DFT results

compound & space group & functional & remark & result \\
\hline
α-beryllium chloride & - & r2SCAN+rVV10 & - & total magnetic moment 0.00 μB per formula unit \\
SmGaSe$_{2}$ (samarium gallium selenide) & Pm, monoclinic & DFT-PBEsol & another spin order may be lower & net magnetic moment 5.38 μB per formula unit \\
FePd$_{6}$In intermetallic & P4/mmm, tetragonal & DFT-PBE & - & total spin moment per formula unit 4.44 μB \\
Mo$_{3}$Cr$_{2}$C$_{2}$N$_{3}$ & I4mm, tetragonal & DFT-HSE06 & doubtful; another spin order may be lower & net moment per formula unit 4.76 μB \\